Calculated properties

[r2SCAN] FeB2 (Pmmn): unit cell volume (6 atoms) = 45.60 Å³
[LDA] bismuth(III) selenide (No. 164): unit cell volume = 139.9 Å³, number of formula units Z = 1